Crystal & Space group & Case & Functional & Result \\
\hline
Cu2HgSiSe3.583S0.417 & Pmn2_1 & chemically disordered alloy & r2SCAN meta-GGA & mean nearest-neighbor Cu–Se bond distance 2.42 angstrom; mean nearest-neighbor Cu–S bond distance 2.28 angstrom; mean nearest-neighbor Hg–Se bond distance 2.68 angstrom; mean nearest-neighbor Hg–S bond distance 2.66 angstrom; mean nearest-neighbor Si–Se bond distance 2.30 angstrom; mean nearest-neighbor Si–S bond distance 2.16 angstrom \\
PbxCa1−xTe (x = 0.743) & Fm-3m & chemically disordered alloy & r²SCAN+rVV10 & mean nearest-neighbor Pb–Te bond distance 3.24 angstrom; mean nearest-neighbor Ca–Te bond distance 3.20 angstrom \\
SixCr1−xSe2 (x = 0.938) & P2_1/c & chemically disordered alloy & r²SCAN+rVV10 & mean nearest-neighbor Si–Se bond distance 2.29 angstrom; mean nearest-neighbor Cr–Se bond distance 2.32 angstrom \\
GdxY1−xTaO4 (x = 0.625) & C2/c & chemically disordered alloy & r2SCAN meta-GGA & mean nearest-neighbor Gd–O bond distance 2.39 angstrom; mean nearest-neighbor Y–O bond distance 2.37 angstrom \\